Simulation summary

r2SCAN gives CaPd2Ga2 (P4/nmm, no. 129) a ħω_p (intraband, unscreened) of 4.80 eV, a minimum Drude plasma frequency over polarization directions of 4.35 eV, a lowest-energy plasmon of 11.16 eV, a −ε′/ε″ (633 nm) of 1.3, a solar absorptivity of the opaque material of 27 % and a VLT (10 nm film) of 38 %.
r2SCAN gives Hf2Fe2Ge2C (C2/m, no. 12) an EFG tensor eigenvalue V_zz for Ge of 7.69 ×10²¹ V/m², an asymmetry parameter η of the Ge EFG tensor of 0.11, an absolute value of the nuclear quadrupole coupling constant of germanium of 36.5 MHz, a highest nuclear quadrupole resonance frequency of germanium of 6.07 MHz, an EFG tensor eigenvalue V_zz for C of -1.20 ×10²¹ V/m² and an asymmetry parameter η of the C EFG tensor of 0.23.
HSE06 predicts that the I-42d CuGaS2(110)/I-42d CuAlS2(110) heterointerface has a valence band offset ΔE_v (positive if lower in CuAlS2) of 0.26 eV.
r2SCAN shifted to the HSE06 gap predicts that K3Mg2H7 (I4/mmm, no. 139) has a long-wavelength refractive index of 1.73, an ε_inf of 2.98, a n(589 nm) of 1.77, a long-wavelength birefringence of 0.002, a birefringence (λ = 589 nm) of 0.001 and a reciprocal dispersive power of 24.
r2SCAN+rVV10 gives Ba3Ce2UP6 (C2/m, no. 12) a computed E_gap with SO coupling of 0.00 eV.
GW (G0W0 from r2SCAN) gives Sr2MgSb2 (Cmc21, no. 36) a computed bandgap energy of 1.78 eV.
r2SCAN+rVV10 predicts that HgMnSe2 (R-3m, no. 166) has an ε_2^inter(3 eV) of 11 and an ε_2^inter(5 eV) of 5.9.
HSE06 gives KZnMnCl5 (C2/c, no. 15) a computed direct band gap of 5.21 eV.
r2SCAN predicts that PdIn4 (P4/mmm, no. 123) has a Drude plasma frequency of 7.25 eV, an rms electron group velocity at E_F of 10.8 ×10⁵ m/s, an electrical resistivity times electron MFP of 10.5 ×10⁻¹⁶ Ω m², a lowest plasma frequency ω_p of 7.07 eV, an ω_p,max of 7.58 eV and a ρλ product along the best axis of 9.67 ×10⁻¹⁶ Ω m².
HISS predicts that majindeite (Mg2Mo3O8) (remark: doubtful: the cells may differ in a second way, such as a distortion that only some of them made, so their differences needn't come from the stated change) has a computed bandgap energy of 2.49 eV.
r2SCAN predicts that Na4Li8Sn3Sb (R3m, no. 160) has a G of 19 GPa and a Young's modulus of elasticity of 46 GPa.
r2SCAN gives Nb2NiRuSn2 (I-42d) a frequency of the most intense IR-active phonon of 234 1/cm, a maximum IR mode intensity of 1846 km/mol, an IR intensity summed over all modes of 3830 km/mol and a highest LO frequency of the IR-active modes of 279 1/cm.
r2SCAN predicts that Zr5Al3N (P63/mcm) has a dν/dP of the highest-wavenumber mode of 7.3 cm-1/GPa, a mode Grüneisen parameter of the highest-frequency phonon of 1.51, a smallest Gruneisen parameter of phonon modes at 50 cm-1 and above of -0.1 and a bulk modulus of 119 GPa.
HSE06 gives VFeCoGe (F-43m) a computed bandgap energy of 0.00 eV.
r2SCAN+U predicts that YTiO3 (Cc, no. 9) (300 K) has a force from third-order IFCs as % of that from second-order IFCs at classical thermal displacements of 16, a four-phonon percentage of the total scattering rate of heat-carrying phonons of 4 and a coherences' conductivity κ_C as a percentage of total lattice thermal conductivity of 13.
r2SCAN gives the 121Sb Mössbauer spectrum of La2Pd3CuSb4 (P-4m2, no. 115) an average isomer shift relative to InSb of 0.70 mm/s.